Simulation summary

crystal; symmetry; case; experiment; functional; remark; result
NaMg5CdInO8; Immm; -; -; a learned potential, harmonic, on a structure that the potential relaxed and DFT didn't; -; "first phononic band gap edge ratio from a machine-learned interatomic potential (upper/lower, 1 when there is no gap) 1; zero-point energy from a machine-learned potential 63.8 meV atom⁻¹; S_vib (298 K, MLIP) 283 J/(mol K)"
Nb3AuC; Cmcm; -; -; r²SCAN; -; "energy above the convex hull 33 meV atom⁻¹; E_coh 6.46 eV atom⁻¹; Fermi-level density of states 0.69 per eV per atom; Sommerfeld parameter γ from the bare DOS at EF 8.15 mJ/(mol K²); ρ 10.38 g/cc; formation energy per atom including spin-orbit coupling -0.417 eV atom⁻¹"
As2Th; Pnma; -; -; r²SCAN; -; "energy above the convex hull 0.0 meV atom⁻¹; E_coh 5.12 eV atom⁻¹; Fermi-level density of states 0.06 per eV per atom; Sommerfeld parameter γ from the bare DOS at EF 0.39 mJ/(mol K²); ρ 8.71 g/cc; formation energy per atom including spin-orbit coupling -1.224 eV atom⁻¹"
Cu3Sn in which Pd and Bi respectively replace 6 of 30 Cu and 4 of 10 Sn atoms; -; -; -; r²SCAN; it fails the test of stability; "(V_compound − V_elements)/V_elements -9.99 %; formation enthalpy -0.0485 eV/atom; energy above competing phases 0.12 eV/atom"
AlGa2Mg2; P4/mbm; -; -; r²SCAN; -; "energy above the convex hull 43 meV atom⁻¹; E_coh 2.64 eV atom⁻¹; Fermi-level density of states 0.34 per eV per atom; Sommerfeld parameter γ from the bare DOS at EF 4.05 mJ/(mol K²); ρ 3.78 g/cc"
ScCrPt6; P4/mmm; -; -; r²SCAN; -; "energy above the convex hull 17 meV atom⁻¹; E_coh 5.91 eV atom⁻¹; Fermi-level density of states 1.06 per eV per atom; Sommerfeld parameter γ from the bare DOS at EF 20.08 mJ/(mol K²); ρ 17.17 g/cc; formation energy per atom including spin-orbit coupling -0.686 eV atom⁻¹"
In5LaRu; P4/mmm; -; -; PBEsol+DMFT; -; γ 6.867 mJ/(mol K²)
NbP2; C2/m; -; -; PBEsol+DMFT; -; γ 0.300 mJ/(mol K²)
KSSbSe; P-1; -; -; r2SCAN+rVV10; -; "phonon contribution to the entropy (T = 50 K) 28.4 J/(mol K); phonon contribution to the entropy (T = 100 K) 68.0 J/(mol K); phonon contribution to the entropy (T = 200 K) 124.8 J/(mol K); phonon contribution to the entropy (T = 298 K) 162.0 J/(mol K); phonon contribution to the entropy (T = 600 K) 230.0 J/(mol K); phonon contribution to the entropy (T = 1000 K) 280.4 J/(mol K)"
CrGeNO; P4/mmm; -; -; r²SCAN; -; "energy above the convex hull 745 meV atom⁻¹; E_coh 4.21 eV atom⁻¹; Fermi-level density of states 0.31 per eV per atom; Sommerfeld parameter γ from the bare DOS at EF 2.92 mJ/(mol K²); ρ 6.01 g/cc"
KNiPS4; P42/mnm; -; -; r2SCAN+rVV10; -; "isochoric molar heat capacity at 50 K 45.5 J/(mol K); isochoric molar heat capacity at 100 K 86.8 J/(mol K); isochoric molar heat capacity at 200 K 130.9 J/(mol K); isochoric molar heat capacity at 298 K 149.8 J/(mol K); isochoric molar heat capacity at 600 K 167.3 J/(mol K); isochoric molar heat capacity at 1000 K 172.2 J/(mol K)"
Ba6In8Mg15; Fm-3m; -; -; r²SCAN; -; "energy above the convex hull 94 meV atom⁻¹; E_coh 2.20 eV atom⁻¹; Fermi-level density of states 0.50 per eV per atom; Sommerfeld parameter γ from the bare DOS at EF 34.2 mJ/(mol K²); ρ 3.92 g/cc"
Ba2Ga2Mg3; C2/m; -; -; r²SCAN; -; "energy above the convex hull 45 meV atom⁻¹; E_coh 2.41 eV atom⁻¹; Fermi-level density of states 0.46 per eV per atom; Sommerfeld parameter γ from the bare DOS at EF 7.63 mJ/(mol K²); ρ 3.83 g/cc"
IrMgZn; Imma; -; -; r²SCAN; -; "energy above the convex hull 0.0 meV atom⁻¹; E_coh 3.82 eV atom⁻¹; Fermi-level density of states 0.44 per eV per atom; Sommerfeld parameter γ from the bare DOS at EF 3.12 mJ/(mol K²); ρ 9.96 g/cc; formation energy per atom including spin-orbit coupling -0.383 eV atom⁻¹"
Sc2Se3; Immm; -; -; GGA-PBEsol; -; "wavenumber of the lowest-lying optical phonon at the Brillouin zone centre (negative if imaginary) 69.58 cm^-1; orientation-averaged linear thermal expansion coefficient αL(300 K) 12.72 ppm/°C; average Grüneisen parameter at 300 K 1.071; isobaric heat capacity at 300 K 119.20 J/(mol K); S_298.15 174.15 J/(mol K)"
pyrite-type Ir3Te8; R-3; -; -; r2SCAN+rVV10; -; "energy above the convex hull 1 meV atom⁻¹; E_coh 4.19 eV atom⁻¹; Fermi-level density of states 0.31 per eV per atom; Sommerfeld parameter γ from the bare DOS at EF 8.0 mJ/(mol K²); ρ 9.85 g/cc; formation energy per atom including spin-orbit coupling -0.279 eV atom⁻¹"
alpha-CdO4S; Pmn21; -; heat capacity 99.6 J/(mol K) (orthorhombic); r²SCAN; -; "isochoric molar heat capacity at 50 K 26.4 J/(mol K); isochoric molar heat capacity at 100 K 52.2 J/(mol K); isochoric molar heat capacity at 200 K 81.0 J/(mol K); isochoric molar heat capacity at 298 K 99.6 J/(mol K); isochoric molar heat capacity at 600 K 129.0 J/(mol K); isochoric molar heat capacity at 1000 K 141.0 J/(mol K)"
S2Se4V2W; Cm; same cell size and shape as WMo2S2Se4; -; PBEsol+DMFT; -; γ 13.401 mJ/(mol K²)
Ru4ThY3; R-3m; -; -; r²SCAN; -; "energy above the convex hull 0.0 meV atom⁻¹; E_coh 5.84 eV atom⁻¹; Fermi-level density of states 0.46 per eV per atom; Sommerfeld parameter γ from the bare DOS at EF 8.72 mJ/(mol K²); ρ 9.33 g/cc; formation energy per atom including spin-orbit coupling -0.415 eV atom⁻¹"
Cr2Mg2O7; C2/m; -; -; PBEsol+DMFT; -; γ 72.28 mJ/(mol K²)
B2 GaRu; Pm-3m; -; -; r²SCAN; -; "orientation-averaged linear thermal expansion coefficient αL(300 K) 10.82 ppm/°C; average Grüneisen parameter at 300 K 2.499; isobaric heat capacity at 300 K 49.32 J/(mol K); S_298.15 65.60 J/(mol K)"
AgBiO2; P21/m; -; -; r2SCAN+rVV10; -; "phonon contribution to the entropy (T = 50 K) 21.2 J/(mol K); phonon contribution to the entropy (T = 100 K) 49.6 J/(mol K); phonon contribution to the entropy (T = 200 K) 93.2 J/(mol K); phonon contribution to the entropy (T = 298 K) 125.6 J/(mol K); phonon contribution to the entropy (T = 600 K) 189.6 J/(mol K); phonon contribution to the entropy (T = 1000 K) 239.2 J/(mol K)"
RbSnGeTe3; Cmcm; -; -; r2SCAN+rVV10; -; "energy above the convex hull 42 meV atom⁻¹; E_coh 3.10 eV atom⁻¹; Fermi-level density of states 0.17 per eV per atom; Sommerfeld parameter γ from the bare DOS at EF 2.40 mJ/(mol K²); ρ 5.11 g/cc; formation energy per atom including spin-orbit coupling -0.444 eV atom⁻¹"
Ba3SiO; Pnma; -; -; r2SCAN+rVV10; -; "phonon contribution to the entropy (T = 50 K) 39.0 J/(mol K); phonon contribution to the entropy (T = 100 K) 91.0 J/(mol K); phonon contribution to the entropy (T = 200 K) 163.5 J/(mol K); phonon contribution to the entropy (T = 298 K) 210.0 J/(mol K); phonon contribution to the entropy (T = 600 K) 295.5 J/(mol K); phonon contribution to the entropy (T = 1000 K) 358.5 J/(mol K)"
SbScY; I4/mmm; -; -; r2SCAN+rVV10; -; "energy above the convex hull 22 meV atom⁻¹; E_coh 4.79 eV atom⁻¹; Fermi-level density of states 0.85 per eV per atom; Sommerfeld parameter γ from the bare DOS at EF 5.97 mJ/(mol K²); ρ 5.52 g/cc; formation energy per atom including spin-orbit coupling -1.007 eV atom⁻¹"
Br2Cl2CuInTl; Cmmm; -; -; PBEsol+DMFT; -; γ 8.442 mJ/(mol K²)
AsRb3Se4; Pnma; -; -; r2SCAN+rVV10; -; "isochoric molar heat capacity at 50 K 109.6 J/(mol K); isochoric molar heat capacity at 100 K 157.6 J/(mol K); isochoric molar heat capacity at 200 K 185.6 J/(mol K); isochoric molar heat capacity at 298 K 192.8 J/(mol K); isochoric molar heat capacity at 600 K 197.6 J/(mol K); isochoric molar heat capacity at 1000 K 199.2 J/(mol K)"
La2O2Te; I4/mmm; -; -; GGA-PBEsol; -; S_298.15 155.10 J/(mol K)
Co3Ni2Rh; Fddd; -; -; r²SCAN; -; "energy above the convex hull 30 meV atom⁻¹; E_coh 4.82 eV atom⁻¹; Fermi-level density of states 0.81 per eV per atom; Sommerfeld parameter γ from the bare DOS at EF 11.40 mJ/(mol K²); ρ 9.69 g/cc"
Sc2RuAu; P4/mmm; -; -; PBEsol+DMFT; -; γ 5.060 mJ/(mol K²)
OSSrZn; P63mc; -; -; r²SCAN; -; "phonon contribution to the entropy (T = 50 K) 11.6 J/(mol K); phonon contribution to the entropy (T = 100 K) 37.2 J/(mol K); phonon contribution to the entropy (T = 200 K) 82.4 J/(mol K); phonon contribution to the entropy (T = 298 K) 116.0 J/(mol K); phonon contribution to the entropy (T = 600 K) 180.8 J/(mol K); phonon contribution to the entropy (T = 1000 K) 230.8 J/(mol K)"
Ca3Cu4; Cmcm; -; -; r²SCAN; -; "energy above the convex hull 9 meV atom⁻¹; E_coh 3.22 eV atom⁻¹; Fermi-level density of states 0.54 per eV per atom; Sommerfeld parameter γ from the bare DOS at EF 8.89 mJ/(mol K²); ρ 4.25 g/cc"